DFT results

Task: estimate the DFT-r2SCAN result for Tb2SeS [I4_1/amd].
Answer: shear modulus 44 GPa and Young's modulus of elasticity 115 GPa

Task: estimate the DFT-HSE06 result for La2Cr2CSi2 [I4/mmm] (6 GPa).
Answer: theoretical energy gap 0.00 eV